Simulation summary

compound	symmetry	system	method	result
orthorhombic perovskite CaVO₃	-	-	PBEsol+DMFT at 600 K	magnetic-ion share of the DMFT DOS at the gap edge where that share is smaller (0 if gapless or if a wide band sets the gap) 0.00 %
CmIr₃P	I4mm	-	r2SCAN meta-GGA	imaginary part of the interband dielectric function at 0.5 eV 49; imaginary part of the interband dielectric function at 0.75 eV 45; imaginary part of the interband dielectric function at 1 eV 54; imaginary part of the interband dielectric function at 1.25 eV 42; imaginary part of the interband dielectric function at 1.5 eV 31; imaginary part of the interband dielectric function at 2 eV 22
Sr₂Au₃ZnGe₄	P-4m2	-	r2SCAN meta-GGA	maximum phonon energy 26 meV
Ti₂AlB₂	P4/mbm	-	r2SCAN meta-GGA	imaginary part of the interband dielectric function at 0.5 eV 29; imaginary part of the interband dielectric function at 0.75 eV 26; imaginary part of the interband dielectric function at 1 eV 25; imaginary part of the interband dielectric function at 1.25 eV 23; imaginary part of the interband dielectric function at 1.5 eV 21; imaginary part of the interband dielectric function at 2 eV 22
EuAuGe	Imm2	-	r2SCAN meta-GGA	V_zz at the Ge nucleus 7.16 ×10²¹ V/m²; germanium electric field gradient (EFG) asymmetry parameter 0.00; absolute value of the nuclear quadrupole coupling constant of germanium 33.9 MHz; highest Ge NQR frequency 5.65 MHz
Ga(SO₄)(OH)	C2/c	-	r²SCAN shifted to the HSE06 gap	long-wavelength limit of the optical refractive index n_∞ 1.66; high-frequency relative permittivity 2.74; refractive index n (λ = 589 nm) 1.67; static electronic birefringence 0.028; birefringence at 589 nm 0.027; Abbe coefficient 79
PdSb₂	Pa-3	free holes	HSE06 with spin–orbit coupling	absolute Seebeck coefficient S(T = 300 K) at doping level N = 1e+18 cm⁻³ 21 uV/K; absolute Seebeck coefficient S(T = 300 K) at doping level N = 1e+19 cm⁻³ 21 uV/K; absolute Seebeck coefficient S(T = 300 K) at doping level N = 1e+20 cm⁻³ 21 uV/K; absolute Seebeck coefficient S(T = 300 K) at doping level N = 1e+21 cm⁻³ 18 uV/K
Y₃InO₆	Cmc2₁	-	r2SCAN meta-GGA	electron Fröhlich parameter α_e 1.91; polaron binding energy for electrons 122 meV; polaron-renormalized electron effective mass 0.71 m₀; Fröhlich electron-phonon coupling parameter for holes 5.36; average LO phonon energy 62 meV
Ca₂GaSbP	P2₁/m	-	r²SCAN+rVV10	V_zz at the Ga nucleus -5.89 ×10²¹ V/m²; gallium electric field gradient (EFG) asymmetry parameter 0.35; absolute value of the nuclear quadrupole coupling constant of gallium 24.4 MHz; highest Ga NQR frequency 12.4 MHz; V_zz at the Sb nucleus -14.6 ×10²¹ V/m²; antimony electric field gradient (EFG) asymmetry parameter 0.39
CaRh2O4	Pnma	-	AMSET without the carriers' screening of phonons (r²SCAN's bands fitted to HSE06's, with spin-orbit coupling)	Fröhlich scattering fraction for electrons in the impurity-free crystal at 900 K 93 %; ratio of the maximum n-type power factor along the best axis to the worst-axis power factor at the same carrier concentration (AMSET, 900 K) 1.7; AMSET power factor at 900 K and optimal electron doping along the most favourable axis 6.3 μW/(cm K²); electrical conductivity σ calculated with AMSET for 10¹⁹ cm⁻³ electron doping at 900 K 4 S/cm; AMSET carrier mobility at an n-type doping level of 10¹⁹ cm⁻³ and T = 900 K 2 cm²/(V s)
Ba₃Cd₂As₄	C2/m	-	r²SCAN+rVV10	optical dielectric constant (real part, 633 nm) 16; absorptive part ε_2 of the complex permittivity for 633 nm light 4.3
RbBiNiCl6	P312	-	r²SCAN+U+rVV10	average net Bader charge per Rb atom 0.89 e; average net Bader charge per Bi atom 1.76 e; average net Bader charge per Ni atom 1.20 e; average net Bader charge per Cl atom -0.64 e